First-principles data

SrPdFeAs2 (F222, No. 22), under uniaxial strain of +1.6% in the [001] direction by PET-OMat-S (machine-learned potential) → energy relative to the unstrained cell 0.252 meV/atom, uniaxial stress, positive in tension 0.210 GPa